| crystal | space group | system | theory | remark | result |
|---|---|---|---|---|---|
| Mg3Pt4B3 | I-43d | - | r²SCAN | - | D(EF) 0.12 per eV per atom |
| trigonal IrScBaO6 | P312, #149 | - | r²SCAN | - | theoretical smallest direct band-gap energy Eg,dir 0.23 eV |
| monoclinic C10H9N | P2_1/c, #14 | - | r²SCAN+rVV10 | - | CBM effective mass 2.30 m₀ |
| monoclinic InPbS2Cl | P2_1/m, #11 | - | r²SCAN+rVV10 | - | mh* (∥ b) 0.22 m₀; hole effective mass along the c axis 3.4 m₀; hole effective mass perpendicular to the bc plane 8.2 m₀ |
| orthorhombic Bi2RhBa5 | Pbam, #55 | - | r²SCAN+rVV10 | - | plasma energy 1.42 eV; root-mean-square Fermi velocity 3.99 ×10⁵ m/s; electrical resistivity times electron MFP 99.5 ×10⁻¹⁶ Ω m²; lowest plasma frequency ωp 0.35 eV; largest intraband plasma frequency 2.04 eV; resistivity × MFP along the best axis 47.4 ×10⁻¹⁶ Ω m² |
| half-Heusler BiPdLa | - | evaluated at temperature T = 300 K | r²SCAN+rVV10 | - | cubic anharmonicity of the forces at classical thermal amplitudes as a percentage of the harmonic term 17; percent 4-phonon contribution to τ⁻¹ of heat-carrying phonons 15; tunnelling contribution as a percentage of thermal conductivity 2 |
| Mg2CdZnTe4 | Pmm2 | neutral Zn-on-Te antisite (next to 2 Cd and 2 Mg), 32-atom cell, from the pure elements | PBEsol | - | ΔEf 3.36 eV |
| orthorhombic gold difluoride | Cmce, #64 | - | r²SCAN+rVV10 | - | elastic constant C11 120 GPa; elastic constant C12 40.2 GPa; elastic constant C13 67.8 GPa; elastic constant C22 48.4 GPa; elastic constant C23 36.9 GPa; elastic constant C33 68.1 GPa |
| trigonal RhLiRbF6 | P312, #149 | - | r²SCAN | - | Rh local moment 0.60 μ_B; F local moment 0.04 μ_B |
| CrV3O9 | C2/c | - | r²SCAN+U | - | electron DOS mass mde 2.1 m₀; effective conduction band density of states (300 K) 7.8e+19 cm⁻³; energy of the next same-spin conduction band above the lowest conduction band 0.16 eV; mh* 5.9 m₀; valence-band density-of-states effective mass 11 m₀; effective density of states in the valence band at 300 K 9.2e+20 cm⁻³ |
| cubic praseodymium phosphide | Fm-3m, #225 | - | r²SCAN + SOC | The undoped crystal's own electrons and holes change the coefficient by 10 μV/K or more up to 10²⁰ per cm³ at 300 K, up to 10²¹ at 600 K and up to 10²¹ at 900 K, and the second set's often at heavier doping and lower temperature too. Those values, of which some even have their sign reversed, hang on the overlap, and on giving electrons and holes the same relaxation time. r2SCAN can close a real gap. In the DFT code and without spin-orbit coupling, HSE06 gives these bands no gap | Seebeck coefficient α at 300 K without doping -4 uV/K; Seebeck coefficient α at 600 K without doping -8 uV/K; Seebeck coefficient α at 900 K without doping -9 uV/K |
| orthorhombic Ag2TlCsI4 | I222, #23 | - | r²SCAN shifted to the HSE06 gap + SOC | - | refractive index at 589 nm for light polarized along a 2.35; b-axis refractive index at 589 nm 2.28; refractive index nc at 589 nm 2.18 |
| rock salt tin arsenide | Fm-3m, #225 | - | r²SCAN, harmonic | - | lowest Γ-point optical phonon frequency (r2SCAN, negative if imaginary) 82 cm⁻¹; largest vibrational wavenumber at the Brillouin-zone centre (r2SCAN, LO shift omitted) 82 cm⁻¹; lowest cell-doubling phonon frequency (r2SCAN, negative if imaginary) 50 cm⁻¹; frequency of the leading phonon instability in r²SCAN (negative, 0 if no mode is unstable) 0 cm⁻¹; maximum phonon energy ħω_max (r²SCAN) 159 cm⁻¹; avg. phonon freq. (DFT, r2SCAN) 109 cm⁻¹ |
| triclinic ThH2S3O12 | P-1, #2 | - | r²SCAN | - | 6d-projected electron count per Th site in the occupied bands 1.4; Th 6d-band center vs. VBM (occupied states) -5.25 eV; 5f-projected electron count per Th site in the occupied bands 0.5; Th 5f-band center vs. VBM (occupied states) -3.19 eV; 1s-projected electron count per H site in the occupied bands 0.4; H 1s-band center vs. VBM (occupied states) -8.44 eV |
| tetragonal CrNiAsO6 | P4_2nm, #102 | - | HSE06 | - | maximum magnitude of the atomic-sphere moment μ(Cr) 1.70 μ_B; maximum magnitude of the atomic-sphere moment μ(Ni) 1.01 μ_B |
| rhombohedral Mn3CrMo2 | R-3m, #166 | under biaxial strain of +1% in the (0001) plane, other dimensions fixed | MACE-MPA-0 (machine-learned potential) | without LO-TO splitting | highest-frequency Γ mode without LO–TO splitting 246 cm⁻¹ |
| monoclinic BeCdSe2 | Cm, #8 | electrons | HSE06 + SOC | - | thermopower S with 1e+18 carriers/cm³ at 300 K -276 uV/K; thermopower S with 1e+19 carriers/cm³ at 300 K -109 uV/K; thermopower S with 1e+20 carriers/cm³ at 300 K -29 uV/K |
| BaHfOS2 | P4/mmm | - | r²SCAN | - | distance to the convex hull 89 meV/atom; cohesive energy 6.05 eV per atom; ρ_calc 6.15 g/cm3; E_form (SOC) -2.617 eV per atom |
| Tl2TbHoS4 | P2/m | - | r²SCAN+rVV10 | - | splitting of the top two valence bands 0.82 eV |
| W3Ni2CP | Fd-3m | (211) surface, no spin | r²SCAN | - | γ_surf 2.63 J/m2 |
| monoclinic C12H8CuN10 | P2_1/c, #14 | - | r²SCAN+rVV10 shifted to the HSE06 gap | - | n∞ 1.72; clamped-ion dielectric permittivity ε(∞) 2.96; refractive index at a wavelength of 589 nm 1.75; long-wavelength Δn 0.106; double refraction for 589 nm light 0.113; V-number 38 |
| monoclinic Ir3CaP2 | C2/m, #12 | - | r²SCAN | - | plasma energy 2.67 eV; root-mean-square Fermi velocity 3.80 ×10⁵ m/s; electrical resistivity times electron MFP 27.5 ×10⁻¹⁶ Ω m²; lowest plasma frequency ωp 1.48 eV; largest intraband plasma frequency 3.24 eV; resistivity × MFP along the best axis 18.2 ×10⁻¹⁶ Ω m² |
| tetragonal CdMgTeSe | P4/mmm, #123 | superlattice with 3/3 periodicity | PBEsol | - | E_form -0.67 eV per atom |
| orthorhombic TiY4Si2O9F6 | Cmcm, #63 | neutral point defect v_{O}, Wyckoff site 16h, x = 0.09, y = 0.13, z = 0.56, oxygen-rich growth | r²SCAN | - | E_f (unrelaxed) 6.58 eV; total moment difference (final − initial) 0.0 μ_B |
| rhombohedral CaGe2P2 | R-3m, #166 | - | PET-MAD-S 1.6 (machine-learned potential) | - | V/N 20.6 Å³/atom |
| WMo5Al2 | P-4m2 | - | PBEsol | - | lowest optical phonon frequency at Γ (imaginary shown as negative) 142.5 cm⁻¹; 300 K lattice-scattering resistivity in the basal plane 20.19 micro-ohm cm; phonon-induced electrical resistivity in the c direction at 300 K 22.13 micro-ohm cm; λep 0.314; electron MFP at 300 K 7.271 nm |
| tetragonal CuPd2Nb3 | P4/mmm, #123 | - | r²SCAN | - | maximum ρλ over the transport axes 12.8 ×10⁻¹⁶ Ω m² |
| monoclinic Sr2P2Se6 | P2_1/c, #14 | - | r²SCAN+rVV10 | - | elastic constant C46 -2.9 GPa |
| hexagonal MnTiSi | P-62m, #189 | double counting: fixed, bands: r2scan, kelvin: 600 | r²SCAN+DMFT at 600 K with a fixed double counting, paramagnetic | - | theoretical paramagnetic-phase band gap from dynamical mean-field theory 0.0 eV; maximum persistent local magnetic moment along one axis in the paramagnetic state (DMFT) 0.79 μ_B; maximum instantaneous local moment along a single axis (DMFT) 2.10 μ_B |
| orthorhombic Rh4Mg4La3 | Immm, #71 | - | r²SCAN | - | width of the energy range where the principal components of Re ε differ in sign 0.00 eV; mean imaginary dielectric constant ε₂ due to interband transitions at wavelengths of 800 to 2500 nm 39 |
| Fr2Ga2As2O | C2/m | - | r²SCAN+rVV10 shifted to the HSE06 gap | - | n∞ 2.62; clamped-ion dielectric permittivity ε(∞) 6.84; refractive index at a wavelength of 589 nm 2.99; long-wavelength Δn 0.445; double refraction for 589 nm light 0.847; photon energy at which the direct absorption coefficient reaches 1 μm⁻¹ 1.90 eV |
| HfZrPd2Ag2In2 | P-4m2 | - | r²SCAN | - | 5d-projected local density of states at the Fermi level per eV per hafnium atom 0.79; 4d-projected local density of states at the Fermi level per eV per zirconium atom 0.88; 4d-projected local density of states at the Fermi level per eV per palladium atom 0.16; 4d-projected local density of states at the Fermi level per eV per silver atom 0.075; 5s-projected local density of states at the Fermi level per eV per indium atom 0.015; 5p-projected local density of states at the Fermi level per eV per indium atom 0.24 |